CsTlPb(CO3)AtF [R3m] by r²SCAN -> theoretical smallest direct band-gap energy E<sub>g</sub>,dir 3.46 eV
tetragonal GaIn<sub>2</sub>As<sub>3</sub> [I-4m2, no. 119] by r2SCAN + SOC (remark: The undoped crystal's own electrons and holes change the coefficient by 10 μV/K or more up to 10¹⁹ per cm³ at 600 K and up to 10¹⁹ at 900 K, and the second set's often at heavier doping and lower temperature too. Those values, of which some even have their sign reversed, hang on the gap, and on giving electrons and holes the same relaxation time. r2SCAN usually makes a gap too narrow. HSE06 gives these bands a gap of 0.49 eV) -> intrinsic a-axis conductivity normalised by the relaxation time τ at 600 K 0.37 ×10¹⁸ per Ω m s, intrinsic a-axis conductivity normalised by the relaxation time τ at 900 K 1.1 ×10¹⁸ per Ω m s, σ<sub>cc</sub>/τ at zero doping and T = 900 K 0.87 ×10¹⁸ per Ω m s